{"formula": "Ru3NbSc2", "sg": "Cmmm, No. 65", "case": "recoil-free γ-ray resonance absorption by ruthenium-99", "xc": "DFT-r2SCAN", "mean isomer shift against Ru metal [mm/s]": -0.05}
{"formula": "ZnRu3Y3", "sg": "Cmcm, No. 63", "case": "recoil-free γ-ray resonance absorption by ruthenium-99", "xc": "DFT-r2SCAN", "mean isomer shift against Ru metal [mm/s]": 0.19}